Compound	Symmetry	System	Theory	Remark	Result
Na3ErBr6	C2	-	r2SCAN+rVV10	4f levels left out	E_hull 3 meV atom⁻¹; density ρ 4.00 g cm⁻³
ErMoO4F	P21/c, monoclinic	antisite oxygen on the fluorine sublattice (OF)	hybrid DFT (HSE06)	4f levels left out	ε(0/-1) − E_v 2.26 eV; E_c − ε(0/-1) 2.97 eV
MgTaNi2	P4/mmm, tetragonal	-	DFT (r2SCAN)	-	tantalum electric field gradient (V_zz) -0.71 ×10²¹ V/m²; asymmetry parameter η of the Ta EFG tensor 0.00; Ta quadrupolar coupling constant C_Q (absolute value) 54.4 MHz; frequency of the uppermost Ta NQR line 11.7 MHz; nickel electric field gradient (V_zz) -0.60 ×10²¹ V/m²; asymmetry parameter η of the Ni EFG tensor 0.00
C13H15NO6	P-1	-	r2SCAN+rVV10	-	volume per atom 9.1 Å³ per atom